Simulation summary

Q: What does HSE06 hybrid DFT give for Ba<sub>2</sub>NH (R-3m)?
A: The theoretical smallest valence-to-conduction band separation at the same k-point is 2.24 eV.

Task: estimate the r2SCAN meta-GGA result for Cs<sub>5</sub>MnO<sub>4</sub> (P-1).
Answer: density 4.53 g cm⁻³ and cohesive energy per atom 3.25 eV/atom

Q: What does r2SCAN meta-GGA give for antifluorite Mg2Sn (Fm-3m) (at 1 GPa)?
A: The theoretical direct band gap is 2.109 eV.
In the lab, Mg2Sn (Fm-3m) at ambient pressure shows a smallest direct gap of 1.2 eV.

Task: estimate the r2SCAN meta-GGA result for Y<sub>7</sub>Pt<sub>3</sub> (P6<sub>3</sub>mc).
Answer: root-mean-square Fermi speed ⟨v_F²⟩^(1/2) 1.21 10⁵ m/s

Task: estimate the r2SCAN meta-GGA result for LiRh2Si (Fm-3m).
Answer: cell volume per atom 11.8 Å³/atom

Q: What does HSE06@PBE give for MgSnO<sub>3</sub> (Pm-3m)?
A: The theoretical E<sub>gap</sub> is 2.35 eV.
When MgSnO3 (phase not stated) is measured, the optical gap is 3.38 eV (film, direct allowed, spray-deposited from 1:1 Mg:Sn solution, annealed at 500 C, Tauc plot).

Q: What does DFT (PBEsol) give for Cr<sub>5</sub>B<sub>3</sub> (I4/mcm) (compare: mixture)?
A: The PBEsol band gap is 0.00 eV.
As measured, Cr5B3 (I4/mcm) has a band gap of 0 eV (metallic, no gap).

Q: What does DFT (PBE) give for NiZrF<sub>6</sub> (Fm-3m)?
A: The bulk elastic modulus is 82 GPa.

Q: What does DFT (PBEsol) give for Zr<sub>3</sub>CS<sub>2</sub> (R-3m)?
A: The room-temperature resistivity is 16.3 μΩ cm.

Q: What does r2SCAN+rVV10 give for Ba2IrNbO6 (Fm-3m)?
A: The formation energy from the elements is -2.69 eV/atom.

Q: What does r2SCAN meta-GGA give for Al(SO4)F (I212121)?
A: The net spin moment is 0.00 Bohr magnetons per atom.

Q: What does DFT (PBE) give for Au3Bi2PS6 (P-3m1) (on the lattice of Ag3Bi2PS6)?
A: The ⟨d<sub>NN</sub>⟩ is 2.725 Å and the mean Au-site bond distance (CN = 6) is 2.729 Å.